Computed values

formula & symmetry & system & functional & remark & result \\
\hline
V3Mn2Al & P4/mmm & - & r2SCAN+rVV10 & - & atomic volume 12.3 A^3/atom \\
MnNiCu$_{2}$Al$_{4}$ intermetallic & R$\bar{3}$m & - & DFT-r2SCAN & - & calculated E$_{g}$ 0.00 eV \\
ZrPd$_{5}$ intermetallic & Cmmm & - & DFT-r2SCAN & - & worst-axis ρ$_{0λ}$ 21.7 ×10⁻¹⁶ Ω m² \\
CuNbO$_{3}$ (copper niobium oxide) & C2/m & nickel-for-niobium substitution (NiNb), Wyck. 4h, x/a = 0, y/b = 0.2, z/c = 0.5 & DFT-HSE06 & - & ε(3-/2-) − E$_{v}$ 0.31 eV; E$_{c}$ − ε(3-/2-) 1.90 eV \\
C$_{2}$H$_{4}$N$_{2}$Se$_{2}$ & P2$_{1}$/c & - & r2SCAN+D3(BJ) & doubtful & m$_{h}$* (harmonic average over directions) 1.280 m_e \\
Sr2AuGa4Ge3 & P-4m2 & - & DFT-r2SCAN & - & electron occupation of the 4s subshell per germanium atom 1.4; occupied Ge 4s band center relative to the Fermi level -8.76 eV; electron occupation of the 4p subshell per germanium atom 3.0; occupied Ge 4p band center relative to the Fermi level -3.58 eV \\
wurtzite-kesterite AZTS & - & - & PET-OMAD-S+D3(BJ) (machine-learned potential) & - & min. optical phonon freq. at Γ (imag. as negative) 27.15 cm-1 \\
ZnSiAsP & Cc & interstitial H, in the growth that favours it most & r2SCAN with HSE06 band edges & - & ΔH$_{f}$ (E$_{F}$ = E$_{VBM}$ + E$_{g}$/2) 1.85 eV \\
Rb$_{2}$CuCl$_{3}$ (rubidium copper chloride) & Pnma & - & r2SCAN+rVV10 & - & K/μ 2.07; longitudinal sound velocity 3.38 km s⁻¹; transverse sound velocity 1.83 km s⁻¹; average acoustic velocity 2.04 km s⁻¹; Debye temperature 201 K; κ$_{L}$,min 0.43 W/(m·K) \\
baddeleyite-type hafnium dioxide & - & lanthanum-for-hafnium substitution complexed with a strontium-for-hafnium substitution (LaHf–SrHf) & DFT-r2SCAN & the host may rearrange around La_Hf–Sr_Hf(-1) & ε(3-/1-) − E$_{v}$ 0.82 eV \\
Sc$_{4}$GaC$_{2}$Sb & P$\bar{6}$m2 & with the lattice vectors of Sc$_{4}$SnC$_{2}$Sb & r2SCAN+D3(BJ)-ATM+SOC & - & density of states within about 0.2 eV of the Fermi energy 0.274 states/eV per atom \\
Ca$_{2}$GeTe$_{2}$F$_{2}$ & P$\bar{4}$m2 & - & SCAN+rVV10 & - & m$_{h}$* (harmonic average over directions) 0.567 m_e \\